{"formula": "Cu3PSe4", "sg": "I-42m", "case": "valence-band holes", "xc": "HSE06 + spin-orbit coupling", "Seebeck coefficient S at T = 900 K and doping concentration 1e+18 cm⁻³ [μV/K]": 477, "Seebeck coefficient S at T = 900 K and doping concentration 1e+19 cm⁻³ [μV/K]": 498, "Seebeck coefficient S at T = 900 K and doping concentration 1e+20 cm⁻³ [μV/K]": 309, "Seebeck coefficient S at T = 900 K and doping concentration 1e+21 cm⁻³ [μV/K]": 150}
{"formula": "Be2F8K2Sr", "sg": "R-3m", "case": "n-type conduction", "xc": "r²SCAN + spin-orbit coupling", "Seebeck coefficient S at T = 900 K and doping concentration 1e+18 cm⁻³ [μV/K]": -564, "Seebeck coefficient S at T = 900 K and doping concentration 1e+19 cm⁻³ [μV/K]": -367, "Seebeck coefficient S at T = 900 K and doping concentration 1e+20 cm⁻³ [μV/K]": -180}
{"formula": "Ca3F2Sn", "sg": "Cmcm", "case": "n-type conduction", "xc": "r²SCAN + spin-orbit coupling", "remark": "The undoped crystal's own electrons and holes change the coefficient by 10 μV/K or more up to 10¹⁸ per cm³ at 900 K, and the second set's often at heavier doping and lower temperature too. Those values hang on the gap, and on giving electrons and holes the same relaxation time. r2SCAN usually makes a gap too narrow. HSE06 gives these bands a gap of 1.39 eV", "Seebeck coefficient S at T = 900 K and doping concentration 1e+18 cm⁻³ [μV/K]": -708, "Seebeck coefficient S at T = 900 K and doping concentration 1e+19 cm⁻³ [μV/K]": -536, "Seebeck coefficient S at T = 900 K and doping concentration 1e+20 cm⁻³ [μV/K]": -340, "Seebeck coefficient S at T = 900 K and doping concentration 1e+21 cm⁻³ [μV/K]": -160}
{"formula": "KNaS", "sg": "Pnma", "case": "n-type conduction", "xc": "r²SCAN + spin-orbit coupling", "Seebeck coefficient S at T = 900 K and doping concentration 1e+18 cm⁻³ [μV/K]": -489, "Seebeck coefficient S at T = 900 K and doping concentration 1e+19 cm⁻³ [μV/K]": -294, "Seebeck coefficient S at T = 900 K and doping concentration 1e+20 cm⁻³ [μV/K]": -122}
{"formula": "Sc2O2Se", "sg": "P63/mmc", "case": "electrons", "xc": "HSE06 + spin-orbit coupling", "Seebeck coefficient S at T = 900 K and doping concentration 1e+18 cm⁻³ [μV/K]": -656, "Seebeck coefficient S at T = 900 K and doping concentration 1e+19 cm⁻³ [μV/K]": -458, "Seebeck coefficient S at T = 900 K and doping concentration 1e+20 cm⁻³ [μV/K]": -264, "Seebeck coefficient S at T = 900 K and doping concentration 1e+21 cm⁻³ [μV/K]": -99}
{"formula": "ScTaO4", "sg": "C2/c", "case": "electrons", "xc": "r²SCAN + spin-orbit coupling", "Seebeck coefficient S at T = 900 K and doping concentration 1e+18 cm⁻³ [μV/K]": -783, "Seebeck coefficient S at T = 900 K and doping concentration 1e+19 cm⁻³ [μV/K]": -585, "Seebeck coefficient S at T = 900 K and doping concentration 1e+20 cm⁻³ [μV/K]": -388, "Seebeck coefficient S at T = 900 K and doping concentration 1e+21 cm⁻³ [μV/K]": -200}
{"formula": "AcBr3", "sg": "P63/m", "case": "valence-band holes", "xc": "r²SCAN + spin-orbit coupling", "Seebeck coefficient S at T = 900 K and doping concentration 1e+18 cm⁻³ [μV/K]": 756, "Seebeck coefficient S at T = 900 K and doping concentration 1e+19 cm⁻³ [μV/K]": 558, "Seebeck coefficient S at T = 900 K and doping concentration 1e+20 cm⁻³ [μV/K]": 360, "Seebeck coefficient S at T = 900 K and doping concentration 1e+21 cm⁻³ [μV/K]": 168}
{"formula": "BiGaO2S", "sg": "P4mm", "case": "valence-band holes", "xc": "r²SCAN + spin-orbit coupling", "Seebeck coefficient S at T = 900 K and doping concentration 1e+18 cm⁻³ [μV/K]": 813, "Seebeck coefficient S at T = 900 K and doping concentration 1e+19 cm⁻³ [μV/K]": 615, "Seebeck coefficient S at T = 900 K and doping concentration 1e+20 cm⁻³ [μV/K]": 418, "Seebeck coefficient S at T = 900 K and doping concentration 1e+21 cm⁻³ [μV/K]": 231}
{"formula": "HgS2Zn", "sg": "Cm", "case": "n-type conduction", "xc": "HSE06 + spin-orbit coupling", "Seebeck coefficient S at T = 900 K and doping concentration 1e+18 cm⁻³ [μV/K]": -396, "Seebeck coefficient S at T = 900 K and doping concentration 1e+19 cm⁻³ [μV/K]": -209, "Seebeck coefficient S at T = 900 K and doping concentration 1e+20 cm⁻³ [μV/K]": -74}
{"formula": "CaSb4Te7", "sg": "P-3m1", "case": "valence-band holes", "xc": "HSE06 + spin-orbit coupling", "Seebeck coefficient S at T = 900 K and doping concentration 1e+19 cm⁻³ [μV/K]": 137, "Seebeck coefficient S at T = 900 K and doping concentration 1e+20 cm⁻³ [μV/K]": 170, "Seebeck coefficient S at T = 900 K and doping concentration 1e+21 cm⁻³ [μV/K]": 66}
{"formula": "Ba6ZrS8", "sg": "Fm-3m", "case": "electrons", "xc": "HSE06 + spin-orbit coupling", "Seebeck coefficient S at T = 900 K and doping concentration 1e+18 cm⁻³ [μV/K]": -686, "Seebeck coefficient S at T = 900 K and doping concentration 1e+19 cm⁻³ [μV/K]": -488, "Seebeck coefficient S at T = 900 K and doping concentration 1e+20 cm⁻³ [μV/K]": -292, "Seebeck coefficient S at T = 900 K and doping concentration 1e+21 cm⁻³ [μV/K]": -116}
{"formula": "As2O5", "sg": "P212121", "case": "holes", "xc": "r²SCAN + spin-orbit coupling", "remark": "The holes are so heavy that they may hop rather than move in bands, which the calculation assumes", "Seebeck coefficient S at T = 900 K and doping concentration 1e+18 cm⁻³ [μV/K]": 819, "Seebeck coefficient S at T = 900 K and doping concentration 1e+19 cm⁻³ [μV/K]": 621, "Seebeck coefficient S at T = 900 K and doping concentration 1e+20 cm⁻³ [μV/K]": 422, "Seebeck coefficient S at T = 900 K and doping concentration 1e+21 cm⁻³ [μV/K]": 221}